wurtzite mercuric telluride (P6_3mc) by PBE → unit-cell volume (Z = 2) 150.0 Å³
InAl3BSb5 (R3m) by r²SCAN → unit-cell volume (hexagonal axes, 30 atoms) 853.0 Å³, volume per atom 28.43 Å³
Mg15Hf48CrN16 (Fmm2) by r²SCAN → unit-cell volume 5658 Å³, number of atoms in the cell 320, volume per atom 17.68 Å³
WTaPt2 (C2/m) by PBEsol → unit-cell volume 123.8 Å³, number of formula units Z 2
MoGe (P-6m2) by r²SCAN → unit-cell volume (2 atoms) 31.67 Å³
Ge7SnS4Se4 (Cmmm) by PBEsol → unit-cell volume 668.7 Å³, number of atoms in the cell 32, volume per atom 20.90 Å³
In2GaAl2As5 (Cm) by PBEsol → unit-cell volume 497.0 Å³, number of formula units Z 2
stannic oxide (Pnma) by optPBE-vdW → unit-cell volume (12 atoms) 163.2 Å³
Sr3BiO (Pm-3m) by PBE → unit-cell volume 141.4 Å³, number of formula units Z 1, volume per atom 28.29 Å³
pyrochlore cadmium osmate by r²SCAN → unit-cell volume 1060 Å³, number of formula units Z 8
ZrTi4Se10 (P-3m1) by rVV10 → unit-cell volume 346.5 Å³, number of formula units Z 1
LaNiO2 (P4/mmm) by optB86b-vdW → unit-cell volume (4 atoms) 51.92 Å³, volume per atom 12.98 Å³